First-principles data

Formula  Space group  Case  Method  Result
BaPd₅Si₂  Immm  -  r2SCAN  closest Pd–Si contact distance 2.38 Å; closest Ba–Pd contact distance 3.38 Å
ScInS₃  P2₁/m  at T = 300 K  r2SCAN+rVV10  lattice thermal conductivity along the a axis 1.7 W/(m K); κ_ph ∥ b 3.2 W/(m K); lattice thermal conductivity along the c axis 0.89 W/(m K)
As₂Te₀.₇₂₂Se₂.₂₇₈  C2/m  random-alloy phase  HSE06  calculated fundamental gap including spin–orbit effects 0.92 eV; calculated direct band gap 1.08 eV; calculated band-gap bowing 0.33 eV
SmB₂C₂  P4/mbm  -  r2SCAN  reflectance at a wavelength of 450 nm 21 %; reflectance at a wavelength of 550 nm 21 %; reflectance at a wavelength of 633 nm 35 %; reflectance at a wavelength of 650 nm 39 %
MgGeAsP  I2₁2₁2₁  light: 520, lifetime: 1, gap: G0W0, bands: semilocal  a photovoltaic cell's simulation (drift-diffusion, with G0W0's gap and AMSET on r2SCAN's bands)  power conversion efficiency under 520 nm laser illumination 43.4 %; open-circuit voltage under 520 nm laser illumination 1.60 V; short-circuit current per unit incident power under 520 nm laser illumination 333 mA/W; PV cell fill factor under monochromatic laser light at 520 nm 81 %
Na₄AlCr₃O₈  R3̄m  -  r2SCAN+U shifted to the HSE06 gap  n_o(589 nm) 1.94; index of refraction along c at a wavelength of 589 nm 1.81
KMnThSe₄  P2₁/m  -  r2SCAN+rVV10  closest Mn–Se contact distance 2.41 Å; closest Th–Se contact distance 2.86 Å; closest K–Se contact distance 3.27 Å
Nb₃CoB₇  Cmcm  -  r2SCAN  C44 188 GPa; C55 201 GPa; C66 181 GPa
Y₃Mg₃Au₂Al  P6̄2m  -  r2SCAN  average volume per atom 23.0 Å³ per atom
AgTe2Se  R3m  -  r2SCAN+rVV10  ρλ along the worst axis 11.6 ×10⁻¹⁶ Ω m²
ScAlTeO₆  P3̄1c  Fe substituting for Sc  r2SCAN with HSE06 band edges  luminescence band width at 300 K for capture of a hole by the defect with charge -1 0.59 eV
Al₂Ge₂O₇  C2/c  -  PBEsol  formation enthalpy -2.31 eV atom⁻¹